First-principles data

Calculations on Mn2F5 (C2/c) with PBE+U yield a total magnetic moment of 9.00 μB per formula unit.
With r2SCAN, we obtain for NaRh3O6 (Pmm2) (remark: the magnetic order is undecided) a net moment of 0.00 μB/formula unit.
Calculations on La2Mn2O3S2 (I4/mmm) with PBEsol yield a net magnetic moment of 0.00 μB/formula unit.
With r²SCAN+rVV10, we obtain for In4AsP3 (Amm2) a total magnetization of 0.00 μB per formula unit.
With r²SCAN+rVV10, we obtain for SrCu2S2 (I4/mmm) a net magnetic moment of 0.00 μB per formula unit.
Calculations on Hf2TaAs2Te2 (R-3m) with r²SCAN+rVV10 yield a net magnetic moment of 0.00 μB per formula unit.
With r2SCAN, we obtain for TaMn4Mo5 (P4/mmm) (remark: doubtful; another spin order may be lower) a total spin moment per formula unit of 5.62 μB.
Calculations on WGaSi (P4/nmm) with r2SCAN yield a magnetic moment of 0.00 μB/formula unit.
With r2SCAN, we obtain for Sc5Ru4Pb (P4/mmm) a magnetic moment of 0.00 μB per formula unit.
With LDA, we obtain for MoFeNi (P3m1) (remark: doubtful; another spin order may be lower) a magnetic moment of 2.26 μB per formula unit.
With r²SCAN+U, we obtain for TiV5O8 (Cm) (remark: the magnetic order is undecided) a total magnetic moment of 1.00 μB per formula unit.
Calculations on Mn3Sn (Fm-3m) with PBEsol (remark: not the ground state) yield a total spin moment per formula unit of 6.87 μB.
Calculations on KCuZnTe2 (I-4m2) with PBE yield a total magnetization of 0.00 μB per formula unit.
Calculations on Np2Rh2In (P4/mbm) with WC+SOC (remark: other calculations of this phase find no net moment) yield a total magnetic moment per formula unit of 5.78 μB.
With LDA, we obtain for Mn2FeAl (F-43m) (remark: doubtful; another spin order may be lower) a total spin moment of 1.01 μB/formula unit.
Calculations on Pu2O2Se (P-3m1) with r2SCAN yield a total spin moment per formula unit of 10.0 μB.
With r2SCAN, we obtain for Rb4UO5 (I4/m) a net magnetic moment of 0.00 μB per formula unit.
With r2SCAN, we obtain for MnCoGe (P63/mmc) a magnetic moment of 4.08 μB per formula unit.
Calculations on Li2MnF4 (P21/c) with r²SCAN+U yield a total magnetic moment of 0.00 μB per formula unit.
Calculations on NiMo2O7 (P63/mmc) with r²SCAN+U (remark: the magnetic order is undecided) yield a magnetic moment of 2.0 μB/formula unit.
Calculations on GdAlO3 (R-3c) with PBEsol+SOC (remark: other calculations of this phase find no net moment) yield a magnetic moment of 6.95 μB/formula unit.
With r2SCAN, we obtain for UNb3 (Fm-3m) a total magnetic moment per formula unit of 0.00 μB.
Calculations on Dy2TeS2 (Immm) with r2SCAN (remark: 4f moments left out) yield a total spin moment per formula unit of 0.00 μB.
With PBEsol, we obtain for Rh3CuSn2 (Cmmm) a total magnetic moment per formula unit of 0.00 μB.
Calculations on MgBe2F6 (C2) with HSE06 yield a total spin moment of 0.00 μB/formula unit.
Calculations on Ba(OH)2·2H2O (Cm) with r²SCAN+rVV10 yield a total magnetic moment of 0.00 μB/formula unit.
Calculations on Li6NBrCl2 (C2/m) with HSE06 yield a magnetic moment of 0.00 μB/formula unit.
Calculations on Mn4Ga4AlIn3 (Imm2) with PBEsol (remark: not the ground state) yield a net magnetic moment of 6.08 μB per formula unit.
Calculations on Fe2NiSi (F-43m) with HSE06 yield a net magnetic moment of 6.0 μB/formula unit.
With PBEsol, we obtain for MnTi3N4 (Pm-3m) a magnetic moment of 2.89 μB/formula unit.
With r2SCAN, we obtain for Sc2Be2C2S (R-3m) a magnetic moment per formula unit of 0.00 μB.
Calculations on LiCeTiO4 (P4/nmm) with r²SCAN+U yield a magnetic moment per formula unit of 1.00 μB.